Computed values

Y3AuAl2 (P4/mmm) | r²SCAN | shear modulus 30.5 GPa | Young's modulus 80.1 GPa | Poisson ratio 0.31 | density 6.10 g/cm³ | hydrostatic bulk modulus 71.9 GPa | universal anisotropy index 3.7
LaWON2 (P21/c) | r²SCAN | shear modulus 104 GPa | Young's modulus 270 GPa | Poisson ratio 0.30 | density 9.57 g/cm³ | hydrostatic bulk modulus 225 GPa | universal anisotropy index 0.10
Bi2O2(SO3) (P1, No. 1) | r²SCAN | shear modulus 32 GPa | Young's modulus 79 GPa
Zn7Al2 (P-31m, No. 162) | r²SCAN | shear modulus 27.6 GPa | Young's modulus 75.1 GPa | Poisson ratio 0.36 | density 6.39 g/cm³ | hydrostatic bulk modulus 88.5 GPa | universal anisotropy index 2.1
ZrAuAl (P6_3mc, No. 186) | r²SCAN | shear modulus 73 GPa | Young's modulus 184 GPa
Au5Sn4Sb (R-3m, No. 166) | r²SCAN | shear modulus 14.2 GPa | Young's modulus 40.4 GPa | Poisson ratio 0.42 | density 11.4 g/cm³ | hydrostatic bulk modulus 83.3 GPa | universal anisotropy index 24
Sc3GaO6 (Cmc2_1, No. 36) | r²SCAN | shear modulus 73.6 GPa | Young's modulus 193 GPa | Poisson ratio 0.31 | density 4.52 g/cm³ | hydrostatic bulk modulus 172 GPa | universal anisotropy index 1.5
Pd4Au3Ge (I4/mmm, No. 139) | r²SCAN | shear modulus 24.9 GPa | Young's modulus 71.1 GPa | Poisson ratio 0.43 | density 14.2 g/cm³ | hydrostatic bulk modulus 163 GPa | universal anisotropy index 4.1
CaRu2AsP (I4mm) | r²SCAN | shear modulus 69.3 GPa | Young's modulus 170 GPa | Poisson ratio 0.23 | density 6.75 g/cm³ | hydrostatic bulk modulus 90.7 GPa | universal anisotropy index 1.2
V6Mo5Al (Immm, No. 71) | r²SCAN | shear modulus 76.9 GPa | Young's modulus 207 GPa | Poisson ratio 0.34 | density 7.87 g/cm³ | hydrostatic bulk modulus 221 GPa | universal anisotropy index 0.42
Cs2S3 (Cmc2_1, No. 36) | r²SCAN+rVV10 | shear modulus 7.3 GPa | Young's modulus 18.8 GPa | Poisson ratio 0.30 | density 3.60 g/cm³ | hydrostatic bulk modulus 15.3 GPa | universal anisotropy index 0.75 [lab value: density = 3.47 g/cm³]
Ba2AgGaN (P2_1/m, No. 11) | r²SCAN+rVV10 | shear modulus 12.2 GPa | Young's modulus 32.4 GPa | Poisson ratio 0.33 | density 5.71 g/cm³ | hydrostatic bulk modulus 28.8 GPa | universal anisotropy index 0.97
NbMnSi (P-62m, No. 189) | r²SCAN | shear modulus 109 GPa | Young's modulus 267 GPa
V4Mn5Ru (P4/mmm, No. 123) | r²SCAN | shear modulus 76.2 GPa | Young's modulus 186 GPa | Poisson ratio 0.22 | density 7.20 g/cm³ | hydrostatic bulk modulus 110 GPa | universal anisotropy index 0.09
Na2Er2B2SeO10 (P2_1/c, No. 14) | r²SCAN | shear modulus 53 GPa | Young's modulus 140 GPa
LaCoPdAs2 (P4/nmm, No. 129) | r²SCAN | shear modulus 61.0 GPa | Young's modulus 158 GPa | Poisson ratio 0.29 | density 8.44 g/cm³ | hydrostatic bulk modulus 128 GPa | universal anisotropy index 0.15